DFT results

According to r²SCAN, PbMg2ZrO6 (R-3) has a volume of the conventional unit cell (hexagonal axes, Z = 6) of 713.4 Å³ and a volume per atom of 11.89 Å³.